DFT results

When rhombohedral BaCaF2Cl2 (R3m) is calculated with PBE+D3, the unit cell volume (hexagonal axes) is 423.0 Å³, the number of formula units Z is 3 and the volume per atom is 23.50 Å³.

When tetragonal Li2PdH4 (I4/mmm) is calculated with SevenNet-l3i5 (machine-learned potential), the cell volume V is 131.8 Å³, the number of formula units Z is 2 and the volume per atom is 9.416 Å³.

We ran r2SCAN meta-GGA on cubic TiTaMoMn (F-43m) and found that its cell volume V (16 atoms) is 247.2 Å³ and its volume per atom is 15.45 Å³.

We ran DFT (PBEsol) on trigonal CdMg2O3 (P3m1) and found that its unit cell volume is 79.45 Å³, its number of formula units Z is 1 and its volume per atom is 13.24 Å³.